Simulation summary

Within DFT-r2SCAN, Be₂AlO₂N in No. 156 is found to have a total magnetic moment of 0.00 μB/formula unit. SrLa₃Cu₂N₄ in No. 38 was studied in DFT-r2SCAN, where its total magnetic moment equals 0.00 μB/formula unit. RuCoNi₂Al₄ in No. 166 was studied in WC (remark: another spin order may be lower), where its total magnetic moment equals 1.12 μB/formula unit. Ca₃Al₂TiSi₃O₁₃F₂ in No. 2 was studied in DFT-HSE06, where its total magnetic moment equals 0.00 μB/formula unit. Ge₃WN₆ in No. 8 was studied in DFT-r2SCAN, where its total magnetic moment equals 0.00 μB/formula unit. Within optB86b-vdW, bismuth antimonide (BiSb) in No. 160 is found to have a total magnetic moment of 0.00 μB/formula unit. CoNi₃Fe₂ in No. 156 was studied in DFT-PBEsol (remark: another spin order may be lower), where its total magnetic moment equals 8.43 μB/formula unit. YAgSe₂ in No. 166 was studied in DFT-HSE06, where its total magnetic moment equals 0.00 μB/formula unit. Within DFT-r2SCAN, EuY₂S₃ in No. 164 is found to have a total magnetic moment of 7.01 μB/formula unit. RbRu₄O₈ in No. 87 was studied in r2SCAN+rVV10, where its total magnetic moment equals 0.00 μB/formula unit. GdPt₃Si in No. 99 was studied in r2SCAN+rVV10 (remark: the magnetic order is undecided), where its total magnetic moment equals 0.00 μB/formula unit. RuCo₃Ge₃Si in No. 146 was studied in DFT-HSE06 (remark: another spin order may be lower), where its total magnetic moment equals 3.00 μB/formula unit. Fe₄ZnB₄ in No. 115 was studied in DFT-r2SCAN, where its total magnetic moment equals 7.66 μB/formula unit. MgCo₆P₄ in No. 139 was studied in DFT-r2SCAN, where its total magnetic moment equals 0.00 μB/formula unit. Within DFT-r2SCAN, NaCuH₂ in No. 122 is found to have a total magnetic moment of 0.00 μB/formula unit. Within r2SCAN+D4, siderite (ferrous carbonate) (remark: in its own antiferromagnetic order) is found to have a total magnetic moment of 0.00 μB/formula unit. Ba₃NPo in No. 221 was studied in r2SCAN+rVV10, where its total magnetic moment equals 0.00 μB/formula unit. CsTlSe in C2/m was studied in DFT-PBE, where its total magnetic moment equals 0.00 μB/formula unit. InGeTe in No. 166 was studied in HSEsol, where its total magnetic moment equals 0.00 μB/formula unit. Within DFT-PBEsol, Ti₃Co₃Si₂Ge in No. 174 is found to have a total magnetic moment of 0.00 μB/formula unit. Within DFT-r2SCAN, Ta₂Se₃ in No. 12 is found to have a total magnetic moment of 0.13 μB/formula unit. Pb2HfRuO6 in P4/mmm was studied in HSEsol (remark: doubtful; another spin order may be lower), where its total magnetic moment equals 2.12 μB/formula unit. Within r2SCAN+rVV10, Ba₅Pt₃Sb in No. 160 is found to have a total magnetic moment of 0.00 μB/formula unit. Within r2SCAN+rVV10, Li₂CuAl in No. 131 is found to have a total magnetic moment of 0.00 μB/formula unit.